Task: estimate the r2SCAN meta-GGA result for SrLaIr2Ge4 (Amm2).
Answer: distance to the convex hull 11 meV per atom, cohesive energy (E_coh) 5.21 eV/atom, density of states at the Fermi level 0.45 per eV per atom, bare Sommerfeld coefficient 8.56 mJ/(mol K²), volumetric mass density 8.88 g cm⁻³ and formation energy per atom including spin-orbit coupling -0.765 eV/atom

Q: What does r2SCAN meta-GGA give for Y5Os4Si14 (P21/c)?
A: The distance to the convex hull is 0.0 meV per atom, the cohesive energy (E_coh) is 5.82 eV/atom, the density of states at the Fermi level is 0.32 per eV per atom, the bare Sommerfeld coefficient is 17.5 mJ/(mol K²), the volumetric mass density is 6.57 g cm⁻³ and the formation energy per atom including spin-orbit coupling is -0.667 eV/atom.

Q: What does r2SCAN meta-GGA give for Ca2Ag2Zn15 (R-3m)?
A: The distance to the convex hull is 8 meV per atom, the cohesive energy (E_coh) is 1.89 eV/atom, the density of states at the Fermi level is 0.30 per eV per atom, the bare Sommerfeld coefficient is 13.7 mJ/(mol K²) and the volumetric mass density is 6.92 g cm⁻³.

Q: What does r2SCAN meta-GGA give for Au3Ga2Sr (C2/m, No. 12)?
A: The distance to the convex hull is 27 meV per atom, the cohesive energy (E_coh) is 3.51 eV/atom, the density of states at the Fermi level is 0.35 per eV per atom, the bare Sommerfeld coefficient is 4.92 mJ/(mol K²), the volumetric mass density is 10.91 g cm⁻³ and the formation energy per atom including spin-orbit coupling is -0.560 eV/atom.

Q: What does r2SCAN meta-GGA give for AlNbZr (I4/mmm, No. 139)?
A: The distance to the convex hull is 49 meV per atom, the cohesive energy (E_coh) is 5.58 eV/atom, the density of states at the Fermi level is 0.90 per eV per atom, the bare Sommerfeld coefficient is 6.33 mJ/(mol K²) and the volumetric mass density is 6.01 g cm⁻³.

Task: estimate the r2SCAN meta-GGA result for WPt8 (I4/mmm).
Answer: distance to the convex hull 0.0 meV per atom, cohesive energy (E_coh) 6.14 eV/atom, density of states at the Fermi level 0.86 per eV per atom, bare Sommerfeld coefficient 18.27 mJ/(mol K²), volumetric mass density 21.07 g cm⁻³ and formation energy per atom including spin-orbit coupling -0.188 eV/atom

Q: What does r2SCAN+U give for FeO6Sb2 (P42/mnm, No. 136)?
A: The distance to the convex hull is 0.0 meV per atom, the density of states at the Fermi level is 0.02 per eV per atom, the bare Sommerfeld coefficient is 0.45 mJ/(mol K²), the volumetric mass density is 6.36 g cm⁻³ and the formation energy per atom including spin-orbit coupling is -1.670 eV/atom.

In the lab, TiNbVAl (bcc, Im-3m) shows a density of 5.5 g/cm³.
Task: estimate the r2SCAN meta-GGA result for TiNbVAl (F-43m).
Answer: distance to the convex hull 34 meV per atom, cohesive energy (E_coh) 5.13 eV/atom, density of states at the Fermi level 0.33 per eV per atom, bare Sommerfeld coefficient 3.08 mJ/(mol K²) and volumetric mass density 5.59 g cm⁻³

Task: estimate the r2SCAN meta-GGA result for BiInSn4 (C2/m, No. 12).
Answer: distance to the convex hull 204 meV per atom, cohesive energy (E_coh) 2.78 eV/atom, density of states at the Fermi level 0.49 per eV per atom, bare Sommerfeld coefficient 6.90 mJ/(mol K²), volumetric mass density 7.67 g cm⁻³ and formation energy per atom including spin-orbit coupling 0.170 eV/atom

Q: What does r2SCAN meta-GGA give for Ir3Si2Y3 (Pnma, No. 62)?
A: The distance to the convex hull is 0.0 meV per atom, the cohesive energy (E_coh) is 6.49 eV/atom, the density of states at the Fermi level is 0.46 per eV per atom, the bare Sommerfeld coefficient is 8.72 mJ/(mol K²), the volumetric mass density is 9.71 g cm⁻³ and the formation energy per atom including spin-orbit coupling is -1.094 eV/atom.

Task: estimate the r2SCAN meta-GGA result for Rh2Y5 (C2/c, No. 15).
Answer: distance to the convex hull 0.0 meV per atom, cohesive energy (E_coh) 5.08 eV/atom, density of states at the Fermi level 1.09 per eV per atom, bare Sommerfeld coefficient 17.92 mJ/(mol K²) and volumetric mass density 5.83 g cm⁻³

In experiments on ErAl3 (Pm-3m), the density is 5.498 g/cm³ (X-ray density).
Q: What does r2SCAN meta-GGA give for ErAl3 (R-3m)?
A: The distance to the convex hull is 0.0 meV per atom, the density of states at the Fermi level is 0.28 per eV per atom, the bare Sommerfeld coefficient is 2.60 mJ/(mol K²) and the volumetric mass density is 5.51 g cm⁻³.